Computed values

Task: estimate the PET-OMat-S (machine-learned potential) result for AlCoF6 (R-3, rhombohedral).
Answer: Voigt–Reuss–Hill shear modulus 39.30 GPa, VRH Young's modulus 85.43 GPa, C11 81.05 GPa, C12 -18.02 GPa, C13 26.87 GPa and C33 105.6 GPa

Task: estimate the r2SCAN+rVV10 result for a GeAs4Se7(10-12) slab (P-3m1, trigonal) (Se-terminated, with AsSe beneath).
Answer: change in distance of the outermost Se atoms from the slab midplane on relaxation -0.07 Å

Task: estimate the DFT (r2SCAN) result for AuPtLa2Ge4 (Amm2, orthorhombic).
Answer: C11 146 GPa, C12 63.8 GPa, C13 85.1 GPa, C22 135 GPa, C23 74.1 GPa and C33 156 GPa

Task: estimate the hybrid DFT (HSE06) result for Y2Mo2O7 (I41/a).
Answer: electronic contribution to the dielectric constant 5.74, refractive index n 2.40, linear birefringence 0.008, reflectivity below the band gap 0.169 and α_e 20.0 Å³ per formula unit

Task: estimate the DFT (r2SCAN) result for Ag4BaGe (Cmcm, orthorhombic).
Answer: ΔH_f -0.15 eV atom⁻¹

Q: What does SevenNet-l3i5 (machine-learned potential) give for Pt4Ni3Co (I4/mmm, tetragonal)?
A: The cell volume per atom is 13.4 A^3/atom.

Q: What does DFT (r2SCAN) give for K3CaP2O8 (C2/m, monoclinic)?
A: The hole effective mass at 23° from [101] is 4.1 m_0, the hole mass along the b-axis is 8.0 m_0 and the hole effective mass at 6° from [10−1] is 10 m_0.

Task: estimate the DFT (r2SCAN) result for Tl3Mg2SbS6 (C2/m).
Answer: distance to the convex hull 38 meV per atom, atomisation energy per atom 3.28 eV atom⁻¹, density 5.80 g/cm3 and DFT+SOC formation energy -0.747 eV atom⁻¹